DFT results

crystal, space group, system, functional, out-of-plane strain ε_⊥ for the (11-20) orientation [%]
TlY2RbSe4, "P-6m2, No. 187", under biaxial strain of +1% in the (11-20) plane, HSE06, -0.622